DFT results

trimanganese silicide (Mn3Si) [Pm-3n, no. 223] by HISS (remark: other calculations of this phase find no net moment) -> total magnetic moment per formula unit 12.49 μB
antifluorite diberyllium boride [Fm-3m, no. 225] by DFT (r2SCAN) -> total magnetic moment per formula unit 0.00 μB
LuMnFe2Be2 [Cmmm] by DFT (r2SCAN) -> total magnetic moment per formula unit 6.88 μB
lithium cyanide (LiCN) [Pnma, no. 62] by DFT (r2SCAN) -> total magnetic moment per formula unit 0.00 μB
Ba3SrCa4Re8O24 [Pmm2] by hybrid DFT (HSE06) -> total magnetic moment per formula unit 0.00 μB
molybdenum oxydichloride (MoOCl2) [C2/m, no. 12] by RPBE (remark: it relaxed far from the starting structure) -> total magnetic moment per formula unit 0.00 μB
Ba7ScB6O18 [R-3, no. 148] by DFT (r2SCAN) -> total magnetic moment per formula unit 1.00 μB
TiK2S3 [Cmcm, no. 63] by r2SCAN+rVV10 -> total magnetic moment per formula unit 0.00 μB
Sr2NiI6 [C2/m] by hybrid DFT (HSE06) (remark: another spin order may be lower) -> total magnetic moment per formula unit 2.00 μB
MnTaTe4 [P2/m, no. 10] by r2SCAN+rVV10 -> total magnetic moment per formula unit 3.98 μB
Sr4Mn3F14 [P-62m] by PBE+U (remark: another spin order may be lower) -> total magnetic moment per formula unit 5.00 μB
Sr4Cu3In2P5 [P-6m2] by hybrid DFT (HSE06) -> total magnetic moment per formula unit 0.00 μB
Mg7Ti [Fm-3m] by DFT-PBEsol (remark: other calculations of this phase find no net moment) -> total magnetic moment per formula unit 1.53 μB
Ba4As2O [I4mm, no. 107] by r2SCAN+rVV10 -> total magnetic moment per formula unit 0.00 μB
NiRhSe4 [P2/m] by DFT (r2SCAN) -> total magnetic moment per formula unit 0.00 μB
MgSc2H6 [P-3m1, no. 164] by DFT (r2SCAN) -> total magnetic moment per formula unit 0.00 μB
RhLa2CaO6 [R-3, no. 148] by OFR2 (remark: another spin order may be lower) -> total magnetic moment per formula unit 1.0 μB
Sn2VSc [Pmn21, no. 31] by DFT (LDA) (remark: another spin order may be lower) -> total magnetic moment per formula unit 1.31 μB
RhCuKF6 [Imma, no. 74] by r2SCAN+U -> total magnetic moment per formula unit 0.00 μB
Ta3RhBa3RbCsO13 [Cmcm, no. 63] by r2SCAN+rVV10 -> total magnetic moment per formula unit 0.00 μB
Al2InP3 [Cmc21, no. 36] by HSEsol -> total magnetic moment per formula unit 0.00 μB
WCs2F6 [P-3m1, no. 164] by r2SCAN+U (remark: the magnetic order is undecided) -> total magnetic moment per formula unit 2.00 μB
Ni5Au [Cmmm, no. 65] by DFT (r2SCAN) -> total magnetic moment per formula unit 3.63 μB
AlMn2Ta [Fm-3m, no. 225] by DFT (LDA) -> total magnetic moment per formula unit 1.98 μB
thallium molybdate (Tl2MoO4) [Pna21, no. 33] by r2SCAN+rVV10 -> total magnetic moment per formula unit 0.00 μB
Li2ScVSn2 [P-3m1] by DFT (r2SCAN) -> total magnetic moment per formula unit 0.00 μB
niobium monosulfide (NbS) [P4/nmm, no. 129] by r2SCAN+rVV10 -> total magnetic moment per formula unit 0.00 μB
HfCaO [Pmmn, no. 59] by DFT (r2SCAN) (remark: the magnetic order is undecided) -> total magnetic moment per formula unit 0.0 μB
Bi2AsSe [R-3m, no. 166] by r2SCAN+rVV10 -> total magnetic moment per formula unit 0.00 μB
TiHfMg2O6 [R3, no. 146] by r2SCAN+U -> total magnetic moment per formula unit 0.00 μB
Mn2Ca3O5 [Immm, no. 71] by DFT-PBEsol (remark: another spin order may be lower) -> total magnetic moment per formula unit 6.39 μB
ReK2Br5Cl [I4mm, no. 107] by r2SCAN+rVV10 -> total magnetic moment per formula unit 0.00 μB